First-principles data

Cu2STe [R3m] by r2SCAN => cell volume (hexagonal axes) 495.0 Å³, number of formula units Z 6, volume per atom 20.63 Å³
CuPdSr [Imma] by r2SCAN => volume of the unit cell 232.7 Å³, number of atoms in the cell 12
Mg2HgZnSe4 [Pmm2] by PET-OMat-S (machine-learned potential) => unit cell volume 215.6 Å³, number of atoms in the cell 8, volume per atom 26.95 Å³
Nb7Mo [P4/mmm] by r2SCAN+SOC => cell volume V (Z = 1) 141.3 Å³
In5PAs2Sb2 [Imm2] by PET-OMat-S (machine-learned potential) => volume of the unit cell 631.2 Å³, number of formula units Z 2
Ba3SiSe [Imma] by SG4 => volume of the unit cell 830.3 Å³, number of atoms in the cell 20
Ru13Cr3Si16 [R3] by r2SCAN => unit-cell volume (hexagonal axes) 1238 Å³, number of formula units Z 3
VLaI5O16 [P21/c] by HSEsol => unit cell volume (92 atoms) 1367 Å³, volume per atom 14.86 Å³
Ba3Ga4Sn2 [C2/m] by SevenNet-l3i5 (machine-learned potential) => volume of the unit cell 569.2 Å³, number of formula units Z 2
In3AsSb2 [Imm2] by PBE => cell volume 413.0 Å³, number of atoms in the cell 12
Ba2GdInTe5 [Cmc21] by PBE+U => unit cell volume (36 atoms) 1352 Å³, volume per atom 37.56 Å³
PbAg2Te2 [P-3m1] by r2SCAN+rVV10 => unit cell volume (5 atoms) 140.4 Å³, volume per atom 28.08 Å³
PdCu16Sr7O24 [Pmm2] by r2SCAN+U => volume of the conventional unit cell 643.2 Å³, number of formula units Z 1, volume per atom 13.40 Å³
InMgCuTe3 [Cm] by HSE06 => cell volume (12 atoms) 379.8 Å³
SnSe2O6 [Pa-3] by r2SCAN => unit cell volume 557.7 Å³, number of atoms in the cell 36
Ga5PAs3Sb [R3m] by HSE06 => volume of the unit cell (hexagonal axes) 706.8 Å³, number of atoms in the cell 30, volume per atom 23.56 Å³
V2W3Sn [P4/nmm] by r2SCAN => cell volume (Z = 2) 201.8 Å³
InCa3AsO3 [P63/mmc] by MACE-MPA-0 (machine-learned potential) => unit cell volume 366.2 Å³, number of atoms in the cell 16, volume per atom 22.88 Å³
Rh4YLa3 [Cm] by HSE12+SOC => cell volume (16 atoms) 364.9 Å³, volume per atom 22.81 Å³
HfCu2Li2S4 [I-42m] by PBE => conventional cell volume 369.9 Å³, number of atoms in the cell 18
HfZnAc2O6 [I4/m] by r2SCAN => conventional cell volume (20 atoms) 274.6 Å³, volume per atom 13.73 Å³
Sr3CoC3N3 [P63/m] by r2SCAN+rVV10 => volume of the conventional unit cell 347.4 Å³, number of atoms in the cell 20, volume per atom 17.37 Å³
CdZn5S5Se [P3m1] by Stillinger-Weber (force field) => cell volume 253.4 Å³, number of atoms in the cell 12
Al3Ni2Pt [Fmm2] by r2SCAN => volume of the unit cell (Z = 4) 320.2 Å³, volume per atom 13.34 Å³